Computed values

compound & symmetry & method & result \\
\hline
O$_{3}$SnSr & Imma, orthorhombic & r2SCAN & cell volume V 265.2 Å³; number of atoms in the cell 20 \\
AgGaNiTi & F-43m, cubic & r2SCAN & cell volume V 230.5 Å³; number of formula units Z 4 \\
Hf$_{5}$N$_{4}$ & R-3m, rhombohedral & r2SCAN & cell volume V (hexagonal axes, 27 atoms) 347.1 Å³; volume per atom 12.86 Å³ \\
B$_{2}$KO$_{6}$Ta & R-3, rhombohedral & r2SCAN & cell volume V (hexagonal axes, 30 atoms) 375.9 Å³ \\